Crystal & Space group & Case & Functional & Largest long-lived d-shell local moment in the paramagnetic state [μB] & Maximum equal-time d-shell moment [μB] & Quasiparticle mass enhancement \\
\hline
Ni7Al & I4/mmm & under biaxial strain of +1.5% in the (100) plane & PBEsol+DMFT & 0.288 & 1.042 & 1.985 \\